When Sb3AsO6 in P1 is calculated with rev-vdW-DF2, the unit-cell volume (10 atoms) is 172.5 Å³. We ran optPBE-vdW on Zr2WAl in P4/mmm and found that its cell volume is 77.46 Å³, its number of atoms in the cell is 4 and its volume per atom is 19.36 Å³.